Task: estimate the r²SCAN result for cubic V6PtZn (space group No. 200) (remark: doubtful).
Answer: electrical resistivity at 300 K 115 μΩ·cm

Q: What does GGA-PBEsol give for Y3InN2 (space group P63/mmc)?
A: The electrical resistivity at 300 K is 27 μΩ·cm.

Task: estimate the PBEsol+SOC result for L1₁-ordered PtCu.
Answer: electrical resistivity at 300 K 4 μΩ·cm